Computed values

Th3P4-type Hf₃N₄; DFT-PBEsol; volume of the conventional unit cell (28 atoms) 294.2 Å³
SrPd4Cu2Ga (space group R-3m); DFT-r2SCAN; volume of the conventional unit cell (hexagonal axes, Z = 3) 411.8 Å³
KGaAl2I8 (space group P-3); r2SCAN+rVV10; volume of the conventional unit cell 498.0 Å³; number of atoms in the cell 12; volume per atom 41.50 Å³
PtRu₂NiGe₄ (space group No. 6); PET-OMat-S (machine-learned potential); volume of the conventional unit cell 121.8 Å³; number of formula units Z 1
LiNbO3-type MgSnO₃; DFT-r2SCAN; volume of the conventional unit cell (hexagonal axes, Z = 6) 333.6 Å³
VWFe₂₁C₆ (space group No. 216); DFT-PBE; volume of the conventional unit cell 1144 Å³; number of formula units Z 4; volume per atom 9.860 Å³
In2Al3Sb5 (space group R3m); PW91; volume of the conventional unit cell (hexagonal axes, 30 atoms) 977.1 Å³
Ge2GaSbTe5 (space group R3m); rev-vdW-DF2; volume of the conventional unit cell (hexagonal axes, Z = 3) 782.9 Å³
wurtzite MgS; DFT-r2SCAN; volume of the conventional unit cell (Z = 2) 90.29 Å³
CoSn2 (space group Fm-3m); MACE-MPA-0 (machine-learned potential); volume of the conventional unit cell 235.0 Å³; number of atoms in the cell 12
PdCrTe₄ (space group No. 10); vdW-DF-cx; volume of the conventional unit cell (6 atoms) 150.9 Å³; volume per atom 25.15 Å³
InGa₃P₄ (space group No. 115); MACE-MPA-0 (machine-learned potential); volume of the conventional unit cell 178.5 Å³; number of formula units Z 1; volume per atom 22.31 Å³
Ge8Se2TeS5 (space group Cm); DFT-PBEsol; volume of the conventional unit cell 684.5 Å³; number of formula units Z 2
BN (space group No. 187); rev-vdW-DF2; volume of the conventional unit cell (Z = 2) 35.63 Å³
NiPdP (space group No. 189); PET-OMat-S (machine-learned potential); volume of the conventional unit cell (9 atoms) 117.5 Å³
rutile TiO₂ (space group No. 136); DFT-r2SCAN; volume of the conventional unit cell 62.40 Å³; number of atoms in the cell 6
NiPdF₄ (space group No. 109); r2SCAN+U; volume of the conventional unit cell 301.7 Å³; number of atoms in the cell 24
PbSn3TeSe3 (space group Amm2); SG4; volume of the conventional unit cell 443.7 Å³; number of formula units Z 2
anti-CdI2-type Ti2O (space group P-3m1); DFT-PBE; volume of the conventional unit cell 36.93 Å³; number of formula units Z 1
Cs2Sr2PAs (space group P4mm); DFT-r2SCAN; volume of the conventional unit cell (6 atoms) 241.7 Å³
CdSb (space group Pbca); DFT-r2SCAN; volume of the conventional unit cell (Z = 8) 470.6 Å³
half-Heusler TiNiSb; r2SCAN+D4; volume of the conventional unit cell 204.7 Å³; number of atoms in the cell 12
ScBi₃As₄O₁₆ (space group No. 3); DFT-r2SCAN; volume of the conventional unit cell (Z = 1) 300.8 Å³
HfSnGeSiO8 (space group P-1); MACE-MPA-0 (machine-learned potential); volume of the conventional unit cell (Z = 1) 127.8 Å³